Crystal & Symmetry & Case & Functional & Remark & Surface energy γ [J/m²] \\
\hline
SnAs4O12 & Pbcn & (110) surface & r2SCAN meta-GGA & - & 0.55 \\
ZrRhAs & Pnma & (112) surface & r2SCAN meta-GGA & - & 1.72 \\
MoRe$_{3}$C$_{2}$ & P$\bar{6}$m2 & (10$\bar{1}$1) surface & r2SCAN meta-GGA & - & 3.63 \\
BaTaO$_{3}$ & Pm$\bar{3}$m & (211) surface & r2SCAN meta-GGA & - & 1.31 \\
PuRu & Pm$\bar{3}$m & (110) surface, 4.7 Å thick film & WC & doubtful: it includes the strain energy of another functional's geometry & 1.28 \\
Mg$_{3}$HfPt$_{4}$ & Pmma & (221) surface & r2SCAN meta-GGA & - & 1.44 \\
CaSn$_{3}$Se$_{4}$ & Pm$\bar{3}$m & (100) surface & r²SCAN+rVV10 & - & 0.39 \\
Rb$_{2}$NaMnO$_{4}$ & P2$_{1}$/m & (100) surface, Na-terminated, with 2 O beneath & r²SCAN+U & - & 0.40 \\
Mn$_{3}$Ga$_{4}$ & R$\bar{3}$m & (0001) surface, 19.5 Å thick film & HISS & doubtful: it includes the strain energy of another functional's geometry & 1.09 \\
RbAgF2 & R-3m & (10-10) surface, 7.1 Å film & DFT-LDA & doubtful: it includes the strain energy of another functional's geometry & 0.17 \\
La$_{2}$ZnSnO$_{6}$ & R$\bar{3}$ & (11$\bar{2}$0) surface, terminated by 2 O, with O beneath & r2SCAN meta-GGA & - & 1.14 \\
AcScTeO$_{6}$ & P312 & (11$\bar{2}$0) surface, 8.0 Å thick film & HISS & doubtful: it includes the strain energy of another functional's geometry & 1.41 \\